compound	space group	functional	conventional cell volume (Z = 1) [Å³]	volume per atom [Å³]
Zr6NiSb2	P-62m	DFT (PBE)	193.0	21.45